Simulation summary

| Crystal | Space group | Case | Theory | G_0W_0(r²SCAN) QP spectral weight Z at the Fermi energy | G0W0 band narrowing at the Fermi level (r2SCAN starting point) [%] | Occupied quasiparticle bandwidth from one-shot GW on r2SCAN [eV] |
|---|---|---|---|---|---|---|
| cubic In2LiS4 | Fd-3m, #227 | start: r²SCAN | G0W0 from r²SCAN | 0.57 | 0.00 | 5.44 |
| monoclinic O15Ti8 | C2/m, #12 | start: r²SCAN | G0W0 from r²SCAN | 0.57 | -12 | 0.33 |